CaCuMg6O8 [P4/mmm] by r2SCAN → magnetic moment per formula unit 0.00 μB
Sc12Ni6Ge [Im-3] by r2SCAN → net moment per formula unit 0.84 μB
Fe2Pt [C2/m] by r2SCAN → total magnetic moment 6.14 μB per formula unit
Ir3RhCo4 [R3m] by LDA (remark: another spin order may be lower) → total spin moment per formula unit 6.48 μB
HfFePd6 [P4/mmm] by PBEsol (remark: not the ground state) → magnetic moment per formula unit 4.30 μB
Co5AlCu [I4mm] by AM05 (remark: another spin order may be lower) → net magnetic moment 6.41 μB/formula unit
Rb2CrCl5 [I4mm] by r²SCAN+rVV10 → net moment per formula unit 3.00 μB
galena (PbS) [Fm-3m] by r²SCAN+rVV10 → net magnetic moment 0.00 μB/formula unit
Rb3Cr2O2F7 [C2/c] by PBE+U (remark: another spin order may be lower) → magnetic moment 4.00 μB per formula unit
Ge2OsSi21O48 [P1] by r2SCAN → total magnetic moment per formula unit 0.00 μB
La2FeGaO6 [P21/c] by r²SCAN+U → magnetic moment 0.00 μB per formula unit
Bi4Se3 [R-3m] by PBEsol → net magnetic moment 0.00 μB per formula unit
Hf8Tl2Al2N5 [P-3m1] by r2SCAN → net magnetic moment 0.00 μB per formula unit
SrLaMnSbO6 [P21] by r²SCAN+U → magnetic moment 0.00 μB/formula unit
Eu2H3Br [P-3m1] by r2SCAN (remark: the magnetic order is undecided) → total magnetic moment 14.00 μB/formula unit
CaLa3V4O12 [Pm] by r2SCAN → magnetic moment 0.00 μB per formula unit
Mn8Co3NiAl4 [P-43m] by HSE06 (remark: doubtful; another spin order may be lower) → net magnetic moment 6.92 μB per formula unit
LiCePd6 [Fm-3m] by r2SCAN → magnetic moment 0.00 μB/formula unit
Y2BiO2 [I4/mmm] by r2SCAN → total spin moment 0.00 μB per formula unit
V4Sn2CN [P-3m1] by r2SCAN → M_tot per f.u. 0.00 μ_B
Cu3AlAs2 [Cm] by r²SCAN+rVV10 → total magnetic moment per formula unit 0.00 μB
NaRhO3 [R-3] by r2SCAN → total spin moment 0.00 μB/formula unit
ScZrCoZn [P4mm] by optB86b-vdW (remark: other calculations of this phase find no net moment) → net moment 0.56 μB/formula unit
B2 RuGa [Pm-3m] by r²SCAN+rVV10 → magnetic moment 0.00 μB/formula unit
CaMg4Sb2Te2 [P-3m1] by optB86b-vdW → net magnetic moment 0.00 μB per formula unit
orthorhombic CuGeO3 [Pmma] by r²SCAN+U+rVV10 → total spin moment per formula unit 0.00 μB
LiAgO [Cmme] by r2SCAN → net magnetic moment 0.00 μB per formula unit
MnOF2 [P21/c] by r2SCAN (remark: other calculations of this phase find no net moment) → total magnetic moment 4.0 μB per formula unit
PtCu2Be3 [R3m] by r2SCAN → total spin moment per formula unit 0.00 μB
Cu3ZnNi4V16O48 [C2] by HSE06 (remark: the magnetic order is undecided) → total magnetic moment 11.00 μB per formula unit
In4As3P [P-43m] by r²SCAN+rVV10 → total magnetic moment 0.00 μB/formula unit
Ca2RuCrO6 [P4/mmm] by PBE+U → M_tot per f.u. 0.00 μ_B